Calculated properties

Task: estimate the PET-MAD-S 1.6 (machine-learned potential) result for ordered IrIn$_{0.2}$Al$_{0.8}$ [P4/mmm].
Answer: unit cell volume (10 atoms) 141.6 Å³

Q: What does PBEsol give for the lanthanum yttrium oxide LaYO$_3$ [C2/m]?
A: The unit cell volume (20 atoms) is 293.7 Å³.

Task: estimate the r2SCAN result for Au5In2Sb2 [P-1].
Answer: unit cell volume (9 atoms) 205.6 Å³ and volume per atom 22.84 Å³

Q: What does RPBE give for MgSiN$_2$ [P3m1]?
A: The unit cell volume (Z = 1) is 45.62 Å³.

Task: estimate the r2SCAN result for intermetallic CuNiGaAl [P4mm].
Answer: unit cell volume (4 atoms) 49.48 Å³

Q: What does PBEsol give for normal spinel Mg$_2$TiO$_4$ [Fd$\bar{3}$m]?
A: The unit cell volume is 588.4 Å³ and the number of formula units Z is 8.

Q: What does r2SCAN give for SrMgP3O2N5 [P21/c]?
A: The unit cell volume (Z = 4) is 564.0 Å³ and the volume per atom is 11.75 Å³.

Q: What does MACE-MPA-0+D3(BJ) (machine-learned potential) give for the barium copper fluoride BaCuF$_4$ [Cmc2$_1$]?
A: The unit cell volume (24 atoms) is 358.0 Å³.

Task: estimate the r2SCAN+U result for Mo2O3 [R-3c].
Answer: unit cell volume (hexagonal axes) 1772 Å³ and number of formula units Z 30

Task: estimate the r2SCAN result for TaNbN2 [Pc].
Answer: unit cell volume 86.75 Å³ and number of formula units Z 2

Task: estimate the r2SCAN+rVV10 result for the thallium yttrium magnesium bromide TlYMgBr$_6$ [P$\bar{3}$1c].
Answer: unit cell volume 605.9 Å³, number of formula units Z 2 and volume per atom 33.66 Å³

Q: What does rev-vdW-DF2 give for the lead zinc selenide PbZnSe$_2$ [P$\bar{6}$m2]?
A: The unit cell volume is 248.9 Å³, the number of atoms in the cell is 8 and the volume per atom is 31.11 Å³.

Q: What does PET-OMat-S (machine-learned potential) give for the rubidium thallium sulfide RbTlS$_2$ [P$\bar{6}$m2]?
A: The unit cell volume is 134.9 Å³ and the number of formula units Z is 1.

Task: estimate the PBEsol result for the iron sulfide FeS [P6$_3$/mmc].
Answer: unit cell volume (4 atoms) 46.98 Å³

Q: What does PBEsol give for the indium gallium arsenide InGa$_2$As$_3$ [I$\bar{4}$m2]?
A: The unit cell volume (Z = 2) is 293.7 Å³ and the volume per atom is 24.47 Å³.

Q: What does PBEsol give for the barium strontium zirconium oxide BaSrZr$_2$O$_6$ [Cmmm]?
A: The unit cell volume is 285.2 Å³ and the number of formula units Z is 2.

Q: What does SevenNet-l3i5 (machine-learned potential) give for LiMnNbO4 [P4322]?
A: The unit cell volume is 338.7 Å³ and the number of formula units Z is 4.

Q: What does r2SCAN give for intermetallic Pd$_4$CuAgAu$_2$ [P4/mmm]?
A: The unit cell volume (8 atoms) is 123.5 Å³ and the volume per atom is 15.44 Å³.

Task: estimate the PBEsol result for ZnCuAl4O8 [F-43m].
Answer: unit cell volume 530.4 Å³ and number of formula units Z 4

Task: estimate the EAM (force field) result for intermetallic AgAl [P$\bar{6}$m2] (remark: doubtful: it relaxed to a cell whose proportions differ from the given one's by over 8%).
Answer: unit cell volume (Z = 1) 33.70 Å³ and volume per atom 16.85 Å³

Q: What does PBE give for CeB2C [R-3m]?
A: The unit cell volume (hexagonal axes) is 427.0 Å³ and the number of formula units Z is 9.

Task: estimate the optB86b-vdW result for alpha-BeSO$_4$.
Answer: unit cell volume (12 atoms) 137.8 Å³

Task: estimate the PET-OMAD-S+D3(BJ) (machine-learned potential) result for NbAs [I41md].
Answer: unit cell volume 132.5 Å³ and number of formula units Z 4

Task: estimate the PBEsol result for intermetallic CoCu$_8$ [Immm].
Answer: unit cell volume (18 atoms) 201.6 Å³

Q: What does PBEsol give for the nickel palladium platinum germanide NiPdPt$_6$Ge$_4$ [Pm] (remark: doubtful: it relaxed to a cell whose proportions differ from the given one's by over 8%)?
A: The unit cell volume (Z = 1) is 179.6 Å³.

Q: What does PBEsol give for Hf3Ge3N8 [R-3m]?
A: The unit cell volume (hexagonal axes, Z = 3) is 487.3 Å³.

Q: What does r2SCAN give for the mercury platinum tin sulfide Hg$_2$Pt$_3$SnS$_6$ [P$\bar{3}$m1]?
A: The unit cell volume is 247.2 Å³, the number of formula units Z is 1 and the volume per atom is 20.60 Å³.

Task: estimate the r2SCAN result for the titanium germanide TiGe$_3$ [I4/mmm].
Answer: unit cell volume 293.8 Å³ and number of formula units Z 4

Task: estimate the PW91 result for rhombohedral BaTiO$_3$ [R3m].
Answer: unit cell volume (hexagonal axes) 202.1 Å³ and number of formula units Z 3

Task: estimate the r2SCAN result for Zr3FeZn [Fmmm].
Answer: unit cell volume 769.6 Å³ and number of atoms in the cell 40

Q: What does PBE give for RhCuAl4 [I422]?
A: The unit cell volume (12 atoms) is 184.5 Å³.

Task: estimate the PET-OMat-S (machine-learned potential) result for wurtzite GaN [P6$_3$mc].
Answer: unit cell volume 47.02 Å³ and number of formula units Z 2